Calculated properties

HSE06 predicts that Ge2LaMnPd (I-4m2) (+2% (110) biaxial strain, out-of-plane dimension fixed) (remark: without LO-TO splitting) has a highest-frequency Γ mode without LO–TO splitting of 212 cm⁻¹.

r²SCAN+rVV10 predicts that O3PdSe (P2_1/m) (at 300 kelvin) has a force from third-order IFCs as % of that from second-order IFCs at classical thermal displacements of 15, a % of heat-carrying phonon scattering from 4ph processes of 7 and a coherence contribution to lattice thermal conductivity in percent of 1.